Computed values

DFT-HSE06 gives Al incorporated on Ge or Si sites at the SiO2/Si0.75Ge0.25(001) heterojunction interface (1.66×10¹⁴/cm²) (remark: includes band bending; an idealized interface; this method failed its lab check) a dopant-induced potential step at the SiO2/Si0.75Ge0.25 interface (positive when SiO2 bands rise relative to Si0.75Ge0.25) of 0.73 eV.